WTaCSi (Pmm2) by PET-OMat-S (machine-learned potential) (remark: without LO-TO splitting) → top zone-centre optical mode 588 1/cm